Calculated properties

r2SCAN+rVV10 shifted to the HSE06 gap gives K3Se3Sn in P21/c a calculated absorption onset energy minus bandgap of 0.01 eV, a photon energy at which the direct absorption coefficient reaches 10 μm⁻¹ of 2.78 eV, a 589 nm absorption coefficient due to k-conserving transitions of 0.00 per μm and an ideal solar cell efficiency η (thickness L = 0.5 μm, direct absorption) of 10.6 %.
r2SCAN meta-GGA gives ordered Mg0.5Zn0.5S in P3m1 a mean atoms-in-molecules (AIM) basin volume for Mg of 6.2 Å^3, a mean atoms-in-molecules (AIM) basin volume for Zn of 13.6 Å^3 and a mean atoms-in-molecules (AIM) basin volume for S of 32.4 Å^3.
r2SCAN with HSE06 band edges gives a P(Si) center in thortveitite-type Lu2O7Si2 (in the growth that favours it most) an E_form (EF at midgap) of 0.12 eV.
r2SCAN+rVV10 gives Al2I8Mg in C2/m an energy above the convex hull of 7 meV/atom, an atomization energy per atom of 2.77 eV/atom, a D_calc of 4.19 g/cm3 and an E_form (SOC) of -0.854 eV/atom.